First-principles data

Formula  Space group  measured  Functional  Remark  Heat of formation [eV per atom]
PdY2BaSe4  Cmcm  -  r2SCAN+rVV10  -  -1.98
C5H7N3O3  P21/c  -  r2SCAN+rVV10  -  -0.20
AlNi2Ti  P4/mmm  -  PBEsol  -  -0.53
AgH4MoNO4  I-4  -  LDA  doubtful: it includes the strain energy of another functional's geometry  -1.14
SnMnLaBaO6  Cm  -  r2SCAN+U  -  -2.72
magnesium molybdate  Cmcm  MgMoO4 (C2/m): formation enthalpy = -1400.8 kJ/mol (298 K)  r2SCAN  -  -2.48
BaLuTe2F  P4/mmm  -  LDA  -  -2.25
Zn5Ag2Ir  I4/mmm  -  r2SCAN  -  -0.14
Ca2Ir3Zn  R-3m  -  r2SCAN  -  -0.49
LiClF  I4/mmm  -  PBEsol+D3(BJ)  -  -2.01
Sc3ZrPt2  P4/mmm  -  PBEsol  -  -0.82
SnSc2CdO6  R3  -  SevenNet-l3i5 (machine-learned potential)  -  -2.45